Computed values

With r2SCAN meta-GGA, we obtain for Sr3Ta2NbO9 (space group P-3m1) a unit cell volume (Z = 1) of 197.2 Å³ and a volume per atom of 13.15 Å³.
With PET-OMAD-S+D3(BJ) (machine-learned potential), we obtain for wolframite-type zinc tungstate a unit cell volume (12 atoms) of 129.1 Å³ and a volume per atom of 10.76 Å³.
With DFT (PBE), we obtain for K (potassium metal) (space group Im-3m, #229) a unit cell volume (2 atoms) of 128.5 Å³ and a volume per atom of 64.26 Å³.
With PBE+D3(BJ), we obtain for Be3CS (space group P3m1) a unit cell volume of 50.73 Å³ and a number of formula units Z of 1.
With r2SCAN meta-GGA, we obtain for Bi3 O10 Sb1 Si2 (space group P1, #1) a unit cell volume (16 atoms) of 223.6 Å³.
Calculations on ZnAs<sub>2</sub> (zinc diarsenide) (space group P4<sub>3</sub>2<sub>1</sub>2, #96) with r2SCAN meta-GGA yield a unit cell volume of 559.4 Å³ and a number of atoms in the cell of 24.
With r2SCAN meta-GGA, we obtain for manganese chromium oxide (MnCr<sub>2</sub>O<sub>5</sub>) (space group C2/c, #15) a unit cell volume (32 atoms) of 310.1 Å³ and a volume per atom of 9.690 Å³.
With DFT (PBEsol), we obtain for CaScRh2 (space group P4/mmm) a unit cell volume (Z = 1) of 70.29 Å³ and a volume per atom of 17.57 Å³.
With PET-OMat-S (machine-learned potential), we obtain for WPtNi (space group I4mm) a unit cell volume of 84.41 Å³ and a number of atoms in the cell of 6.
Calculations on Ba3 Ca1 Cl2 P2 (space group Cm, #8) with r2SCAN+rVV10 yield a unit cell volume (16 atoms) of 517.4 Å³.
With HSE06 hybrid DFT, we obtain for NiPtIr<sub>12</sub> intermetallic (space group P-1, #2) a unit cell volume of 193.9 Å³ and a number of formula units Z of 1.
Calculations on Sc3ZrAs2 (space group P-4m2) with PET-MAD-S 1.6 (machine-learned potential) yield a unit cell volume (6 atoms) of 120.2 Å³.